At the DFT-LDA level, cubic iron nitride (Fe4N) (space group #215) (remark: another spin order may be lower) shows a net magnetic moment of 9.04 μB per formula unit.
According to r²SCAN+rVV10, alpha-Ta5Si3 has a net magnetic moment of 0.00 μB per formula unit.
At the r²SCANh level, monoclinic strontium lutetium hafnium nitride (Sr8LuHf7N16) (space group #12) shows a net magnetic moment of 0.00 μB per formula unit.
According to r2SCAN meta-GGA, cubic calcium rhodium germanide (CaRhGe3) (space group #223) has a net magnetic moment of 0.00 μB per formula unit.
According to DFT (PBE), Mn2ZrSnO6 (space group R3) (remark: not the ground state) has a net magnetic moment of 10.0 μB per formula unit.
According to HSE06 hybrid DFT, SrHfF6 (space group Cmme) has a net magnetic moment of 0.00 μB per formula unit.
According to r2SCAN meta-GGA, Sr2Ti2O5 (space group P4/mmm) has a net magnetic moment of 0.40 μB per formula unit.
According to r2SCAN meta-GGA, orthorhombic strontium copper germanide (Sr3Cu2Ge3) (space group #63) has a net magnetic moment of 0.00 μB per formula unit.
According to r²SCANh, triclinic lithium copper tantalum oxide (Li15CuTa16O48) (space group #2) has a net magnetic moment of 0.00 μB per formula unit.
At the r2SCAN meta-GGA level, hexagonal barium boride (BaB2) (space group #194) shows a net magnetic moment of 0.00 μB per formula unit.
According to HSE06 hybrid DFT, trigonal lanthanum yttrium oxide (LaYO3) (space group #156) has a net magnetic moment of 0.00 μB per formula unit.
According to r2SCAN meta-GGA, Th2Ge2SiTe (space group Cmm2) has a net magnetic moment of 0.00 μB per formula unit.